Simulation summary

Within DFT-r2SCAN, W3B2 (P4/mbm, tetragonal) is found to have a net moment per formula unit of 0.00 μB.
Within DFT-r2SCAN, Pt7Ir2Ca2B5 (Cm, monoclinic) is found to have a net moment per formula unit of 0.00 μB.
Within DFT-r2SCAN, CoCu2LaBa2O7 (Pmmm, orthorhombic) is found to have a net moment per formula unit of 0.00 μB.
IrSn2KS6 (P6_3/mcm, hexagonal) was studied in DFT-r2SCAN, where its net moment per formula unit equals 0.00 μB.